Simulation summary

We ran r2SCAN with HSE06 band edges on a Mg atom occupying a Li lattice site in beta-lithium phosphate (space group Pmn2₁) (2a (0, 0.16, 0)) and found that its unpaired electrons (charge +1) is 0.00, its unpaired electrons (charge 0) is 1 and its unpaired electrons (charge -1) is 0.00.
When a Ge atom occupying an As lattice site in monoclinic Al₂K₃As₃ (space group P2₁/m) (2e site (0.31, 0.25, 0.47)) is calculated with r2SCAN+rVV10 with HSE06 band edges, the unpaired electrons (charge +1) is 0.00, the unpaired electrons (charge 0) is 1 and the unpaired electrons (charge -1) is 0.00.
When a Cd-on-K antisite in tetragonal CdKSb (space group P4/nmm) is calculated with r2SCAN+rVV10 with HSE06 band edges, the unpaired electrons (charge +1) is 0.00, the unpaired electrons (charge 0) is 1 and the unpaired electrons (charge -1) is 0.00.
When a missing In atom in rhombohedral InY₃O₆ (space group R3̄) (site 3b, x/a = 0, y/b = 0, z/c = 0.5) is calculated with r2SCAN with HSE06 band edges, the unpaired electrons (charge -2) is 1 and the unpaired electrons (charge -3) is 0.00.
When Pt on Si's site in beta-Si3N4 (space group P63/m) is calculated with r2SCAN with HSE06 band edges, the unpaired electrons (charge -4) is 0.00.
When an O atom occupying a Cl lattice site in monoclinic NbSeCl₃ (space group P2/c) (4g (0.25, 0.05, 0.8)) is calculated with r2SCAN+rVV10 with HSE06 band edges, the unpaired electrons (charge +1) is 0.00, the unpaired electrons (charge 0) is 1 and the unpaired electrons (charge -1) is 0.00.
When an Y atom occupying a Sr lattice site in orthorhombic strontium tellurate (space group Pbcn) is calculated with r2SCAN with HSE06 band edges, the unpaired electrons (charge +1) is 0.00, the unpaired electrons (charge 0) is 1 and the unpaired electrons (charge -1) is 0.00.
We ran r2SCAN with HSE06 band edges on a native Lu interstitial in monoclinic lutetium niobate (space group P2/c) and found that its unpaired electrons (charge +3) is 0.00, its unpaired electrons (charge +2) is 1 and its unpaired electrons (charge 0) is 1.
We ran r2SCAN+rVV10 with HSE06 band edges on interstitial Se in Cd4ZnSe5 (space group R3m) and found that its unpaired electrons (charge +1) is 1 and its unpaired electrons (charge 0) is 0.00.
We ran r2SCAN+rVV10 with HSE06 band edges on Li on Mg's site in MgTe (space group F-43m) (remark: further charges may be stable) and found that its unpaired electrons (charge 0) is 1 and its unpaired electrons (charge -1) is 0.00.
We ran r2SCAN with HSE06 band edges on N on Se's site in Mg6SeS5 (space group C2/m) (remark: further charges may be stable) and found that its unpaired electrons (charge 0) is 1 and its unpaired electrons (charge -1) is 0.00.
When a missing O atom in tetragonal tungsten oxytetrabromide (space group I4) is calculated with r2SCAN+rVV10 with HSE06 band edges (remark: further charges may be stable), the unpaired electrons (charge +2) is 0.00 and the unpaired electrons (charge +1) is 1.
When a Mo atom occupying an As lattice site in monoclinic PbCsAsO₄ (space group P2₁/m) is calculated with r2SCAN with HSE06 band edges (remark: further charges may be stable), the unpaired electrons (charge +1) is 0.00, the unpaired electrons (charge 0) is 1, the unpaired electrons (charge -1) is 0.00 and the unpaired electrons (charge -2) is 1.
When a Mo atom occupying an As lattice site in zircon-type scandium arsenate (space group I4₁/amd) is calculated with r2SCAN with HSE06 band edges, the unpaired electrons (charge +1) is 0.00, the unpaired electrons (charge 0) is 1, the unpaired electrons (charge -1) is 0.00, the unpaired electrons (charge -2) is 1 and the unpaired electrons (charge -3) is 2.
When Se vacancy in TlSbP2Se6 (space group P21) (site 2a at 0.09 0.7 0.23) is calculated with r2SCAN+rVV10 with HSE06 band edges (remark: further charges may be stable), the unpaired electrons (charge +2) is 0.00, the unpaired electrons (charge +1) is 1 and the unpaired electrons (charge 0) is 0.00.
We ran r2SCAN with HSE06 band edges on a native Na interstitial in triclinic sodium metaphosphate (space group P1̄) (remark: further charges may be stable) and found that its unpaired electrons (charge +1) is 0.00 and its unpaired electrons (charge 0) is 1.